Simulation summary

ClLuO4W (P-1), (10-1) facet | r²SCAN | E_surf: 0.5 J/m²
Mg2GaAl3 (R-3m) | r²SCAN | worst-axis ρ0λ: 9.38 ×10⁻¹⁶ Ω m²
ordered Zr0.5Ti0.5Ta0.5Nb0.5 (F-43m) | r²SCAN | reflectance at 450 nm: 46 % | reflectance at 550 nm: 44 % | reflectance at 633 nm: 52 % | reflectance at 650 nm: 55 %
LiRbS (P4/nmm) | HSE06 | calculated Eg (direct): 3.90 eV | calculated Eg (with SOC): 3.81 eV
B4HoOs (Pbam) | r²SCAN | L*: 69 | CIELAB a*: 1 | b* coordinate in CIELAB colour space: -2 | chroma (C*ab): 2
Bi5La8Sb (I-4) | r2SCAN+rVV10 | DOS at EF: 0.82 per eV per atom
AsScTe (P4/nmm) | r²SCAN | magnetization M: 0.0 μB per atom
CaRuO4 (Pbcn) | HSE06 | calculated band gap: 2.1 eV